First-principles data

Calculations on Cl5 K2 Mn1 in I4mm with r2SCAN with spin–orbit coupling yield a MAE/V of 0.18 MJ/m³, a magnetic anisotropy energy (MAE) of 0.25 meV per magnetic atom, an anisotropy field B_a of 2.2 T, a dimensionless magnetic hardness (κ) of 2.29, a BH_max limit of 9 kJ/m³ and a spin magnetisation of 0.21 T. Calculations on Ba2 Cr1 O6 Pd1 in P-3m1 with r2SCAN with spin–orbit coupling yield a MAE/V of -0.36 MJ/m³, a magnetic anisotropy energy (MAE) of -0.32 meV per magnetic atom and a spin magnetisation of 0.16 T. Calculations on B4 Cr1 Mn2 in Immm with r2SCAN with spin–orbit coupling yield a MAE/V of 0.71 MJ/m³, a magnetic anisotropy energy (MAE) of 0.084 meV per magnetic atom, an anisotropy field B_a of 2.5 T, a dimensionless magnetic hardness (κ) of 1.33, a BH_max limit of 100 kJ/m³ and a spin magnetisation of 0.71 T. Calculations on Fe1 Ru4 V3 in R-3m with r2SCAN with spin–orbit coupling yield a MAE/V of 0.27 MJ/m³, a magnetic anisotropy energy (MAE) of 0.090 meV per magnetic atom, an anisotropy field B_a of 2.1 T, a dimensionless magnetic hardness (κ) of 1.81, a BH_max limit of 20 kJ/m³ and a spin magnetisation of 0.32 T. With r2SCAN with spin–orbit coupling, we obtain for Al3 Fe4 Ti2 in P-3m1 a MAE/V of -0.20 MJ/m³, a magnetic anisotropy energy (MAE) of -0.036 meV per magnetic atom and a spin magnetisation of 0.10 T. With r2SCAN with spin–orbit coupling, we obtain for Ni1 Pd4 V5 in P4/mmm a MAE/V of -0.074 MJ/m³ and a magnetic anisotropy energy (MAE) of -0.013 meV per magnetic atom. Calculations on As1 Li1 Mn1 in P4/nmm with r2SCAN with spin–orbit coupling yield a MAE/V of 0.54 MJ/m³ and a magnetic anisotropy energy (MAE) of 0.18 meV per magnetic atom. Calculations on Co3 Cr1 Zr2 in R-3m with r2SCAN with spin–orbit coupling yield a MAE/V of 1.32 MJ/m³, a magnetic anisotropy energy (MAE) of 0.18 meV per magnetic atom, an anisotropy field B_a of 5.0 T, a dimensionless magnetic hardness (κ) of 1.93, a BH_max limit of 89 kJ/m³ and a spin magnetisation of 0.67 T. With r2SCAN with spin–orbit coupling, we obtain for CaMn2F6 in P42/mnm a MAE/V of -0.072 MJ/m³ and a magnetic anisotropy energy (MAE) of -0.028 meV per magnetic atom. Calculations on Co3 Ga1 Mg2 in P6_3/mmc with r2SCAN with spin–orbit coupling yield a MAE/V of 1.19 MJ/m³, a magnetic anisotropy energy (MAE) of 0.21 meV per magnetic atom, an anisotropy field B_a of 5.0 T, a dimensionless magnetic hardness (κ) of 2.05, a BH_max limit of 71 kJ/m³ and a spin magnetisation of 0.60 T. With r2SCAN with spin–orbit coupling, we obtain for Mn1 Rh2 W1 in P4/mmm a MAE/V of 2.25 MJ/m³, a magnetic anisotropy energy (MAE) of 0.79 meV per magnetic atom, a dimensionless magnetic hardness (κ) of 3.13, a BH_max limit of 57 kJ/m³ and a spin magnetisation of 0.54 T. With r2SCAN with spin–orbit coupling, we obtain for Zr2TaFe8Al in R3m a MAE/V of 1.90 MJ/m³, a magnetic anisotropy energy (MAE) of 0.25 meV per magnetic atom, an anisotropy field B_a of 4.5 T, a dimensionless magnetic hardness (κ) of 1.45, a BH_max limit of 225 kJ/m³ and a spin magnetisation of 1.06 T.